| formula | space group | method | remark | result |
|---|---|---|---|---|
| B20 CoSi | P213 | GGA-PBE | - | unit cell volume 87.60 Å³; number of formula units Z 4 |
| CdLu3N | Pm-3m | HISS | - | unit cell volume (5 atoms) 103.3 Å³; volume per atom 20.65 Å³ |
| K2PdCl4 | P4/mmm | PET-MAD-S 1.6 (machine-learned potential) | - | unit cell volume 203.7 Å³; number of formula units Z 1 |
| Sc3PdSi3 | Pnma | r²SCAN | - | unit cell volume 485.5 Å³; number of formula units Z 4; volume per atom 17.34 Å³ |
| Y2Pt3NiAl2 | P3m1 | r²SCAN+rVV10 | - | unit cell volume 143.7 Å³; number of formula units Z 1 |
| Y6NbO12 | R-3 | MACE-MPA-0 (machine-learned potential) | - | unit cell volume (hexagonal axes, Z = 3) 797.8 Å³ |
| C12H24P2Te2 | P-1 | PET-OMAD-S+D3(BJ) (machine-learned potential) | doubtful: the cells may differ in a second way, such as a distortion that only some of them made, so their differences needn't come from the stated change | unit cell volume 375.3 Å³; number of formula units Z 1 |
| TaPd2Zn | P4/mmm | WC | - | unit cell volume 59.44 Å³; number of formula units Z 1; volume per atom 14.86 Å³ |